SnSi₅ (space group I4̄m2) by DFT (PBEsol) → unit cell volume 265.6 Å³, number of atoms in the cell 12
NiCo₂SnO₆ (space group Pc) by r2SCAN+U+rVV10 → cell volume V 188.0 Å³, number of atoms in the cell 20, volume per atom 9.400 Å³
Y₃Mg₃RhIr₂ (space group P6̄2m) by r2SCAN meta-GGA → volume of the unit cell 184.1 Å³, number of formula units Z 1
TiC2O6 (space group C222) by DFT (PBEsol) → unit-cell volume (18 atoms) 204.6 Å³
Ga₄Al₃InAs₆Sb₂ (space group Cm) by DFT (PBEsol) → unit cell volume 799.9 Å³, number of formula units Z 2, volume per atom 25.00 Å³
Hf₁₅VO₃₂ (space group P1) by r2SCAN meta-GGA → unit-cell volume 548.2 Å³, number of formula units Z 1
AuGe₄ (space group P3₁21) by r2SCAN meta-GGA → cell volume V (15 atoms) 295.8 Å³, volume per atom 19.72 Å³
Cu₂In₂SSe₃ (space group P1) by DFT (PBEsol) → cell volume V 370.0 Å³, number of atoms in the cell 16, volume per atom 23.12 Å³
IrIn₂ (space group I4/mcm) by N12 → volume of the conventional unit cell (Z = 4) 235.1 Å³
RbFe(CO₃)₂ (space group R3̄m) by HSE06 hybrid DFT → cell volume V (hexagonal axes) 389.7 Å³, number of atoms in the cell 30
Zr₅TaAu₂ (space group P4̄m2) by DFT (PBEsol) → unit cell volume 157.2 Å³, number of formula units Z 1
ZrTaSi₂ (space group Pmc2₁) by DFT (PBEsol) → unit cell volume 257.4 Å³, number of atoms in the cell 16